First-principles data

DFT (r2SCAN) run on AgCaFTe in P4/nmm, tetragonal finished: formation energy = -2.08 eV per atom
r2SCAN+rVV10 run on Cl7RbSb2 in P-1, triclinic finished: electron density of states mass = 1.6 m_e, effective density of conduction states at 300 K = 5.3e+19 per cm³, distance to the next conduction band = 0.23 eV, hole mass = 5.1 m_e, hole density of states mass = 5.0 m_e, effective density of valence states at 300 K = 2.8e+20 per cm³
DFT (r2SCAN) run on Hf5ZrZn4 in P4/mmm finished: mean Bader charge (Hf) = 0.77 e, mean Bader charge (Zr) = 0.54 e, mean Bader charge (Zn) = -1.09 e
DFT (r2SCAN) run on Sc2Ir3Al9 in C2/c finished: resistivity times mean free path along worst axis = 41.4 ×10⁻¹⁶ Ω m²
DFT (r2SCAN) run on Ho2Zn17 in R-3m, rhombohedral finished: reflectance (450 nm) = 66 %, reflectance (550 nm) = 58 %, reflectance (633 nm) = 59 %, reflectance (650 nm) = 60 %
r2SCAN+rVV10 run on ordered Hg0.5Zn0.5Se in Pnma, orthorhombic finished: distance to the next valence band = 0.12 eV
DFT (r2SCAN) run on (001) CuGd2O14S2Te2 surface in P-1, triclinic, terminated by Gd over O finished: surface energy = 0.72 J/m²
r2SCAN+rVV10 run on Au3Bi4Sm3 in I-43d, cubic (remark: 4f levels left out) finished: energy above hull = 0.0 meV/atom, density = 11.98 g/cm³, formation energy with spin-orbit coupling = -0.804 eV/atom
DFT-PBEsol run on (001) CaSr8 surface in I4/mmm, tetragonal, film thickness 8.8 Å finished: work function = 2.55 eV
DFT (r2SCAN) run on MgZnS2 in Pmc21, (100) surface, ending in ZnS over MgS and, on the other side, ending in MgS over ZnS finished: mean surface energy = 0.56 J/m², mean tensile surface stress averaged over directions = 0.2 N/m
r2SCAN+rVV10 run on AlMgO4Sc in P21/m, monoclinic finished: formation energy = -3.45 eV per atom
DFT (r2SCAN) run on (011) AsSeTi surface in Immm, orthorhombic, terminated by Se over As finished: tensile surface stress averaged over directions = 0.7 N/m
DFT (r2SCAN) run on ordered Mg0.5Cd0.5Te in Pmn21, orthorhombic finished: Frohlich mass (hole) = 0.67 m_e, Frohlich mass (electron) = 0.17 m_e
DFT (r2SCAN) run on Nb2RuSi2 in P4/mbm, tetragonal finished: lattice constant a = 6.089 Å, lattice constant c = 4.081 Å, density = 7.530 g/cm³, mean distance to the nearest neighbour = 2.485 Å, shortest distance between two atoms = 2.356 Å
hybrid DFT (HSE06) run on Bi2Na2O2SSe in P4mm, tetragonal, +0.75% uniaxial strain parallel to [001] finished: theoretical smallest direct gap = 2.102 eV
DFT (r2SCAN) run on InAl2P3 in Cc, at 600 K finished: cubic forces at classical thermal displacements percent of harmonic = 22, four phonon percent of heat carrying phonons scattering = 11, tunnelling percent of conductivity = 2